DFT results

VW (R-3m) by hybrid DFT (HSE06) => V/N 14.9 Å³ per atom